First-principles data

crystal & space group & system & theory & remark & result \\
\hline
Ca$_2$SiSe$_4$ & Pnma, orthorhombic & $\mathrm{Al_{Si}}$ center, in the growth that favours it most & r2SCAN+rVV10 with HSE06 band edges & further charges may be stable & defect formation energy E^f for a mid-gap Fermi level 0.05 eV \\
HfS3 on HfSeS & - & - & HSE06 with r2SCAN's spin-orbit shift & - & theoretical energy gap of HfSeS 1.41 eV; theoretical energy gap of HfS$_3$ 1.94 eV \\
In$_4$Ag$_8$Sr & I4/mmm, tetragonal & - & DFT (r2SCAN) & - & Re(ε) at 633 nm -19; Im(ε) at 633 nm 14 \\
VNbO$_4$ & C2/c, monoclinic & - & r2SCAN+U & - & conduction-band density-of-states effective mass 5.8 m_0; conduction band effective density of states N$_c$ at 300 K 3.5e+20 cm⁻³; CB1–CB2 separation within the CBM spin channel 0.01 eV; effective hole mass 6.1 m_0; m*$_{DOS}$,h 8.7 m_0; effective valence band density of states (300 K) 6.5e+20 cm⁻³ \\
MoNpRbO$_6$ & C2/m, monoclinic & - & hybrid DFT (HSE06) & - & theoretical E$_g$ (direct) 0.32 eV \\
Pd$_3$K$_2$Te$_4$ & Fmmm, orthorhombic & (001) slab, 13.5 Å film & DFT (r2SCAN) & - & surface EA 3.1 eV \\
BeCd$_4$S$_5$ & I-4, tetragonal & $\mathrm{V_{Be}}$ center & r2SCAN with HSE06 band edges & further charges may be stable & ZPL (e⁻ capture at q = -1) 1.32 eV; reorganisation energy λ for electron capture by a centre of charge -1 0.50 eV; ⟨ħω⟩ (e⁻ capture, initial q = -1) 18 meV; Huang–Rhys factor (lower bound) for electron capture in the -1 charge state 27.5; classical electron capture barrier for charge state -1 0.34 eV; emission peak energy for radiative electron capture in charge state -1 0.82 eV \\
PdRhScSb & F-43m, cubic & - & DFT (r2SCAN) & - & ω$_p$ 4.17 eV; rms band velocity at the Fermi level 4.73 ×10⁵ m/s; interconnect figure of merit ρλ 13.7 ×10⁻¹⁶ Ω m² \\